{"formula": "hexagonal Hf", "sg": "P63/mmc, hexagonal", "xc": "r2SCAN meta-GGA", "centre wavenumber of the strongest Raman band [cm-1]": 55}